| Crystal | Symmetry | Method | Result |
|---|---|---|---|
| Cs2CuMnI3Cl3 | Fmm2 | r2SCAN+rVV10 | cell volume V (40 atoms) 1294 Å³ |
| Cr3Pt | Pm-3n | r²SCAN | cell volume V 111.6 Å³; number of atoms in the cell 8; volume per atom 13.95 Å³ |
| Al$_2$CS | P-3m1 | r²SCAN | cell volume V (Z = 2) 127.0 Å³ |
| HgZnSSe | P3m1 | r²SCAN | cell volume V 195.2 Å³; number of atoms in the cell 8 |
| Ni$_2$InSbO$_6$ | R3 | r2SCAN+U | cell volume V (hexagonal axes, 30 atoms) 333.0 Å³; volume per atom 11.10 Å³ |
| Ga | Cmce | r²SCAN | cell volume V (8 atoms) 153.5 Å³; volume per atom 19.18 Å³ |
| Sc$_3$RhAu$_2$ | P4/mmm | r2SCAN+SOC | cell volume V 110.1 Å³; number of atoms in the cell 6 |
| Li$_2$In$_2$S$_3$Se | C2 | r²SCAN | cell volume V 378.4 Å³; number of formula units Z 2 |
| CaNi$_3$Cr$_4$O$_{12}$ | Im-3 | PBE+U | cell volume V (Z = 2) 402.0 Å³ |
| BaAgCuSb$_2$ | P4/nmm | GGA-PBEsol | cell volume V (Z = 2) 241.7 Å³ |
| Cs$_2$Cu$_2$HfSe$_4$ | C222 | r2SCAN+rVV10 | cell volume V (Z = 2) 501.7 Å³; volume per atom 27.87 Å³ |
| AgHg$_2$GaTe$_4$ | Pm | HSE06+D3 | cell volume V (8 atoms) 251.1 Å³ |